monoclinic NaCuF<sub>3</sub> (sodium copper trifluoride) [P2<sub>1</sub>/c, monoclinic]
functional: r2SCAN
remark: elastically unstable
second-order elastic constant C<sub>46</sub>: -6.8 GPa

monoclinic Ca<sub>2</sub>Ni<sub>2</sub>Zn<sub>3</sub> [C2/m, monoclinic]
functional: r2SCAN
second-order elastic constant C<sub>44</sub>: 57.7 GPa
second-order elastic constant C<sub>55</sub>: 29.3 GPa
second-order elastic constant C<sub>66</sub>: 27.6 GPa
second-order elastic constant C<sub>15</sub>: -6.0 GPa
second-order elastic constant C<sub>25</sub>: 11.2 GPa
second-order elastic constant C<sub>35</sub>: 13.3 GPa

tetragonal TaFe<sub>4</sub>Al<sub>3</sub> [P4/mmm, tetragonal]
functional: r2SCAN
second-order elastic constant C<sub>11</sub>: 257 GPa
second-order elastic constant C<sub>12</sub>: 107 GPa
second-order elastic constant C<sub>13</sub>: 78.2 GPa
second-order elastic constant C<sub>33</sub>: 329 GPa
second-order elastic constant C<sub>44</sub>: 107 GPa
second-order elastic constant C<sub>66</sub>: 140 GPa

tetragonal CuAg<sub>3</sub>Zn<sub>12</sub> [P4/mmm, tetragonal]
functional: r2SCAN
second-order elastic constant C<sub>11</sub>: 126 GPa
second-order elastic constant C<sub>12</sub>: 88.4 GPa
second-order elastic constant C<sub>13</sub>: 91.6 GPa
second-order elastic constant C<sub>33</sub>: 121 GPa
second-order elastic constant C<sub>44</sub>: 43.6 GPa
second-order elastic constant C<sub>66</sub>: 44.3 GPa

monoclinic RbBa(NH<sub>2</sub>)<sub>3</sub> [C2/c, monoclinic]
functional: r2SCAN
second-order elastic constant C<sub>11</sub>: 19.2 GPa
second-order elastic constant C<sub>12</sub>: 13.1 GPa
second-order elastic constant C<sub>13</sub>: 9.8 GPa
second-order elastic constant C<sub>22</sub>: 31.8 GPa
second-order elastic constant C<sub>23</sub>: 15.4 GPa
second-order elastic constant C<sub>33</sub>: 47.6 GPa

BaMg11Pd [C2/m]
functional: r2SCAN
second-order elastic constant C<sub>44</sub>: 37.2 GPa
second-order elastic constant C<sub>55</sub>: 17.5 GPa
second-order elastic constant C<sub>66</sub>: 8.1 GPa
second-order elastic constant C<sub>15</sub>: 0.1 GPa
second-order elastic constant C<sub>25</sub>: -8.2 GPa
second-order elastic constant C<sub>35</sub>: 2.1 GPa

monoclinic Sc<sub>4</sub>CN [P2/m, monoclinic]
functional: r2SCAN
second-order elastic constant C<sub>44</sub>: 88.0 GPa
second-order elastic constant C<sub>55</sub>: 17.5 GPa
second-order elastic constant C<sub>66</sub>: 17.6 GPa
second-order elastic constant C<sub>15</sub>: -0.3 GPa
second-order elastic constant C<sub>25</sub>: -10.5 GPa
second-order elastic constant C<sub>35</sub>: 10.3 GPa

cubic CsHgBr<sub>3</sub> [Pm-3m, cubic]
functional: r2SCAN+rVV10
second-order elastic constant C<sub>11</sub>: 50.3 GPa
second-order elastic constant C<sub>12</sub>: 21.4 GPa
second-order elastic constant C<sub>44</sub>: 10.1 GPa

cubic MnPtCuGa [F-43m, cubic]
functional: r2SCAN
second-order elastic constant C<sub>11</sub>: 158 GPa
second-order elastic constant C<sub>12</sub>: 155 GPa
second-order elastic constant C<sub>44</sub>: 80.0 GPa

beta-RhBi<sub>2</sub>
functional: r2SCAN+rVV10
second-order elastic constant C<sub>45</sub>: -6.7 GPa
second-order elastic constant C<sub>46</sub>: -7.6 GPa
second-order elastic constant C<sub>56</sub>: 3.7 GPa

monoclinic Pr<sub>2</sub>Co<sub>2</sub>Al [C2/c, monoclinic]
functional: r2SCAN
second-order elastic constant C<sub>11</sub>: 104 GPa
second-order elastic constant C<sub>12</sub>: 51.4 GPa
second-order elastic constant C<sub>13</sub>: 55.4 GPa
second-order elastic constant C<sub>22</sub>: 81.9 GPa
second-order elastic constant C<sub>23</sub>: 48.1 GPa
second-order elastic constant C<sub>33</sub>: 109 GPa

trigonal Rb<sub>2</sub>Ti(PO<sub>4</sub>)<sub>2</sub> [P-3, trigonal]
functional: r2SCAN
second-order elastic constant C<sub>15</sub>: 1.2 GPa